Computed values

Nb10Si6C (space group P-31m), neutral Si-on-Nb antisite (site 1 of 3), 34-atom cell, from the pure elements | LDA (remark: doubtful: it includes the strain energy of another functional's geometry) | defect formation enthalpy ΔH_f: 1.55 eV
Ag2CdSiSe4 (space group I-42m), neutral missing Se atom (VSe), in the selenium-rich limit | r2SCAN+rVV10 | defect formation enthalpy ΔH_f: 2.06 eV
KMgBi (space group Pnma), neutral Mg vacancy, Mg-rich | r2SCAN | defect formation enthalpy ΔH_f: 2.07 eV
CdS (space group R3m), neutral H interstitial, 24-atom cell, S-rich | PBEsol | defect formation enthalpy ΔH_f: 1.83 eV
Sc2IrCu (space group Fm-3m), neutral Sc on the Ir site (ScIr), pure-element reservoirs, 32-atom supercell | PBEsol | defect formation enthalpy ΔH_f: 3.10 eV
Sc5N4 (space group R-3m), neutral Sc vacancy (site 3 of 3), 36-atom cell, N-rich | r2SCAN+D3(BJ) | defect formation enthalpy ΔH_f: 1.85 eV
ordered Sn0.5Ge0.5S0.75Se1.25 (space group P3m1), neutral S on the Sn site (SSn) (next to 3 S and 3 Se), pure-element reservoirs, 36-atom supercell | optB88-vdW | defect formation enthalpy ΔH_f: 2.04 eV
Ni2SiO4 (space group Imma), neutral O vacancy, O-rich | r2SCAN+U | defect formation enthalpy ΔH_f: 4.71 eV
ordered TiCl1.5Br1.5 (space group P-62m), neutral Cl self-interstitial (Cl_i), pure-element reservoirs, 24-atom supercell | rev-vdW-DF2 | defect formation enthalpy ΔH_f: 0.05 eV
Ba3Sc2TaO9 (space group P-3m1), neutral Sc-on-Ba antisite (site 1 of 2), 30-atom cell, from the pure elements | SevenNet-0 (machine-learned potential) | defect formation enthalpy ΔH_f: -2.32 eV
YRh2B2C (space group I4/mmm), neutral missing Y atom (VY), in the yttrium-rich limit | r2SCAN | defect formation enthalpy ΔH_f: 5.91 eV
C14 HfAl2 (space group P63/mmc), neutral Hf vacancy, Hf-rich | r2SCAN | defect formation enthalpy ΔH_f: 3.08 eV
BaSrAl4O8 (space group Imm2), neutral O vacancy (site 1 of 3), 28-atom cell, from the pure elements | r2SCAN | defect formation enthalpy ΔH_f: 6.68 eV
Mg2SiO4 (space group I-42d), neutral missing O atom (VO), pure-element reservoirs, 56-atom supercell | PBEsol (remark: doubtful: the cell isn't fully relaxed) | defect formation enthalpy ΔH_f: 5.96 eV
LaPdNiSb2 (space group P4/nmm), neutral missing Pd atom (VPd), pure-element reservoirs, 30-atom supercell | vdW-DF2 (remark: doubtful: it includes the strain energy of another functional's geometry) | defect formation enthalpy ΔH_f: 0.25 eV
Y5Bi4Se (space group I4/m), neutral missing Y atom (VY) (next to 4 Bi and 2 Se), pure-element reservoirs, 30-atom supercell | WC (remark: doubtful: it includes the strain energy of another functional's geometry) | defect formation enthalpy ΔH_f: 2.71 eV
Mg2In9Sn (space group P4/mmm), neutral missing In atom (VIn) (site 4 of 4), pure-element reservoirs, 24-atom supercell | LDA (remark: doubtful: it includes the strain energy of another functional's geometry) | defect formation enthalpy ΔH_f: 0.60 eV
Ba6PtAu2P (space group R3), neutral missing Au atom (VAu) (site 2 of 2), pure-element reservoirs, 40-atom supercell | r2SCAN+D3(BJ)-ATM | defect formation enthalpy ΔH_f: 1.31 eV
Zr3N2 (space group R3m), neutral missing N atom (VN) (site 2 of 2), 35-atom supercell, N-rich conditions | HSE06 (remark: doubtful: it includes the strain energy of another functional's geometry) | defect formation enthalpy ΔH_f: 2.94 eV
IrGa2 (space group Cmcm), neutral missing Ir atom (VIr), 4c site (0, 0.15, 0.25), under Ir-rich conditions | r2SCAN | defect formation enthalpy ΔH_f: 2.18 eV
La2RhAu3Zn4 (space group P-4m2), neutral Zn vacancy (site 1 of 3), 30-atom cell, from the pure elements | HSE06 (remark: doubtful: it includes the strain energy of another functional's geometry) | defect formation enthalpy ΔH_f: 0.98 eV
Ca3ZnCoO6 (space group C2/c), neutral Zn vacancy, Zn-rich | r2SCAN+U | defect formation enthalpy ΔH_f: 4.99 eV
Y2Co2Ga (space group P4/mbm), neutral Co-on-Ga antisite, 30-atom cell, from the pure elements | r2SCAN | defect formation enthalpy ΔH_f: 1.77 eV
BaCu2GeS4 (space group P3121), neutral S vacancy (site 2 of 2), 24-atom cell, from the pure elements | r2SCAN | defect formation enthalpy ΔH_f: 2.09 eV
Zr3Ni8Al (space group Cm), neutral missing Zr atom (VZr) (next to 3 Al, 12 Ni and 1 Zr), pure-element reservoirs, 36-atom supercell | r2SCAN+rVV10 (remark: doubtful: it includes the strain energy of another functional's geometry) | defect formation enthalpy ΔH_f: 2.22 eV
CdHg4ZnS6 (space group Cm), neutral Zn interstitial, 36-atom cell, from the pure elements | r2SCAN | defect formation enthalpy ΔH_f: 1.70 eV
ordered Mg0.125Zn0.875S0.875Te0.125 (space group P1), neutral missing Zn atom (VZn) (site 6 of 7), pure-element reservoirs, 32-atom supercell | r2SCAN+D3(BJ) (remark: doubtful: it includes the strain energy of another functional's geometry) | defect formation enthalpy ΔH_f: 4.14 eV
SrMg2ScAu4 (space group R-3m), neutral Au on the Mg site (AuMg), pure-element reservoirs, 32-atom supercell | r2SCAN | defect formation enthalpy ΔH_f: 0.28 eV
VOF3 (space group P2_1/c), neutral missing F atom (Va_F), 4e (0.41, 0.61, 0.81), F-rich environment | r2SCAN+rVV10 | defect formation enthalpy ΔH_f: 3.70 eV
La3MoO6 (space group R-3), neutral interstitial Cu (Cu_i), pure-element reservoirs, 40-atom supercell | HSE06 (remark: not the ground state; doubtful: two programs disagree under PBEsol) | defect formation enthalpy ΔH_f: 3.61 eV
Cu2RhSe4 (space group P2/m), neutral N interstitial, 28-atom cell, from the pure elements | r2SCAN | defect formation enthalpy ΔH_f: 2.60 eV
PdAu5In2 (space group Pbam), neutral missing Au atom (VAu) (site 2 of 3), pure-element reservoirs, 32-atom supercell | PET-OMAD-S (machine-learned potential) | defect formation enthalpy ΔH_f: 0.22 eV